{"formula": "tetragonal YOF", "case": "C dopant on an O site", "xc": "r2SCAN with HSE06 band edges", "zero phonon line (electron capture at charge +2) [eV]": 3.56, "relaxation energy (electron capture at charge +2) [eV]": 1.35, "mean phonon energy (electron capture at charge +2) [meV]": 73, "lower bound on the Huang Rhys factor (electron capture at charge +2)": 18.5, "classical barrier to nonradiative capture (electron capture at charge +2) [eV]": 0.91, "emission peak if radiative (electron capture at charge +2) [eV]": 2.21}
{"formula": "tetragonal Ca2Rh5B2Sb", "sg": "P4/mbm", "xc": "r2SCAN", "nearest neighbours (Rh–B) [Å]": 2.21, "nearest neighbours (Rh–Sb) [Å]": 2.77, "nearest neighbours (Ca–B) [Å]": 2.79}
{"formula": "tetragonal TiRhCu2(100)", "sg": "I4/mmm", "case": "7.1 Å slab", "xc": "PBEsol", "surface energy [J/m²]": 2.32}
{"formula": "Na4NiMn3S8", "sg": "R-3m", "xc": "r2SCAN", "net moment [μB per atom]": 0.56}
{"formula": "monoclinic PbGe3O8", "sg": "C2/m", "xc": "GW (G0W0 from PBE)", "calculated smallest direct gap [eV]": 1.504}
{"formula": "TiRh", "sg": "P4/mmm", "xc": "r2SCAN", "states at the Fermi level [per eV per atom]": 1.12}
{"formula": "orthorhombic Sr3Ga2Si3", "sg": "Cmcm", "xc": "r2SCAN", "resistivity times mean free path along worst axis [×10⁻¹⁶ Ω m²]": 48.7}
{"formula": "rhombohedral SrLa2Rh9", "sg": "R-3m", "xc": "r2SCAN", "absorption of a small sphere in water (400 to 700 nm) [μm²/μm³]": 13, "absorption of a small sphere in water (700 to 1350 nm) [μm²/μm³]": 3.5}
{"formula": "NaMg2AlS4", "sg": "I-42m", "case": "In substituting for Al, 1 in 8", "xc": "HSE06", "calculated widest gap near the Fermi level [eV]": 4.341, "calculated gap between filled and empty levels [eV]": 4.341}
{"formula": "orthorhombic Ti3Nb2MoB4", "sg": "Amm2", "xc": "r2SCAN", "colour CIELAB (L*)": 79, "colour CIELAB (a*)": -1, "colour CIELAB (b*)": 4, "colour CIELAB (C*)": 5}
{"formula": "hexagonal Y(NH3)5(BH4)3", "sg": "P63", "xc": "r2SCAN+rVV10", "energy of formation [eV per atom]": -0.37}
{"formula": "keutschite (AgCu2AsS4)", "xc": "time-dependent r2SCAN", "main peak of electron energy loss by TDDFT [eV]": 19.9}
{"formula": "Cd2SnSiP4", "sg": "I-4", "case": "Sn vacancy", "xc": "r2SCAN with HSE06 band edges", "remark": "further charges may be stable", "transition level above valence band (+2/+1) [eV]": 0.73, "transition level below conduction band (+2/+1) [eV]": 1.22, "transition level above valence band (+1/0) [eV]": 0.78, "transition level below conduction band (+1/0) [eV]": 1.18, "transition level above valence band (0/-3) [eV]": 1.64, "transition level below conduction band (0/-3) [eV]": 0.32}
{"formula": "triclinic ZnSnP2O7", "sg": "P-1", "xc": "r2SCAN shifted to the HSE06 gap", "refractive index at 589 nm (at 33° from c)": 1.84, "refractive index at 589 nm (at 30° from b)": 1.87, "refractive index at 589 nm (at 37° from a)": 1.94}
{"formula": "hexagonal RbSr(CO3)F", "sg": "P-6m2", "xc": "Boltzmann equation in r2SCAN", "mean width of the phonons, as a share of their frequency, at 300 K by the Boltzmann equation in r2SCAN [%]": 15.22}
{"formula": "Zr2VSi2", "sg": "P4/mbm", "xc": "r2SCAN+SOC", "calculated band gap [eV]": 0.00}